Simulation summary

Q: What does r2SCAN + SOC give for C6H9ClN2O2 (No. 15)?
A: The SOC-induced valence-band spin splitting is 0.00 meV, the linear spin-splitting coefficient for holes is 0.00 eV Å, the SOC-induced conduction-band spin splitting is 0.00 meV and the spin-splitting parameter α of the conduction band is 0.00 eV Å.

Q: What does r2SCAN + SOC give for C13H17N3O4 (P-1)?
A: The SOC-induced valence-band spin splitting is 0.00 meV, the linear spin-splitting coefficient for holes is 0.00 eV Å, the SOC-induced conduction-band spin splitting is 0.00 meV and the spin-splitting parameter α of the conduction band is 0.00 eV Å.

Q: What does r2SCAN + SOC give for TlH2Br3 (No. 15)?
A: The SOC-induced valence-band spin splitting is 0.00 meV, the linear spin-splitting coefficient for holes is 0.00 eV Å, the SOC-induced conduction-band spin splitting is 0.00 meV and the spin-splitting parameter α of the conduction band is 0.00 eV Å.

Task: estimate the r2SCAN + SOC result for In2BP3O12 (No. 176).
Answer: SOC-induced valence-band spin splitting 0.00 meV, linear spin-splitting coefficient for holes 0.00 eV Å, SOC-induced conduction-band spin splitting 0.00 meV and spin-splitting parameter α of the conduction band 0.00 eV Å

Task: estimate the r2SCAN + SOC result for RbBeSnCl5 (C2/c).
Answer: SOC-induced valence-band spin splitting 0.00 meV, linear spin-splitting coefficient for holes 0.00 eV Å, SOC-induced conduction-band spin splitting 0.00 meV and spin-splitting parameter α of the conduction band 0.00 eV Å

Q: What does r2SCAN + SOC give for C2H6AuO2PS2 (No. 2)?
A: The SOC-induced valence-band spin splitting is 0.00 meV, the linear spin-splitting coefficient for holes is 0.00 eV Å, the SOC-induced conduction-band spin splitting is 0.00 meV and the spin-splitting parameter α of the conduction band is 0.00 eV Å.

Q: What does r2SCAN + SOC give for PdZr2S4 (No. 8)?
A: The SOC-induced valence-band spin splitting is 69 meV, the SOC-induced conduction-band spin splitting is 0.00 meV and the spin-splitting parameter α of the conduction band is 0.13 eV Å.

Task: estimate the r2SCAN + SOC result for BaAg2SiTe2Se2 (No. 5).
Answer: SOC-induced valence-band spin splitting 4 meV, linear spin-splitting coefficient for holes 0.12 eV Å, SOC-induced conduction-band spin splitting 3 meV and spin-splitting parameter α of the conduction band 0.14 eV Å

Q: What does r2SCAN + SOC give for NaCaRhCl6 (No. 163)?
A: The SOC-induced valence-band spin splitting is 0.00 meV, the linear spin-splitting coefficient for holes is 0.00 eV Å, the SOC-induced conduction-band spin splitting is 0.00 meV and the spin-splitting parameter α of the conduction band is 0.00 eV Å.

Q: What does r2SCAN + SOC give for C6H12N4O6 (No. 14)?
A: The SOC-induced valence-band spin splitting is 0.00 meV, the linear spin-splitting coefficient for holes is 0.00 eV Å, the SOC-induced conduction-band spin splitting is 0.00 meV and the spin-splitting parameter α of the conduction band is 0.00 eV Å.

Task: estimate the r2SCAN + SOC result for Na2Tl2Se3 (No. 12).
Answer: SOC-induced valence-band spin splitting 0.00 meV, linear spin-splitting coefficient for holes 0.00 eV Å, SOC-induced conduction-band spin splitting 0.00 meV and spin-splitting parameter α of the conduction band 0.00 eV Å

Q: What does r2SCAN + SOC give for RbAgThTe3 (No. 63)?
A: The SOC-induced valence-band spin splitting is 0.00 meV, the linear spin-splitting coefficient for holes is 0.00 eV Å, the SOC-induced conduction-band spin splitting is 0.00 meV and the spin-splitting parameter α of the conduction band is 0.00 eV Å.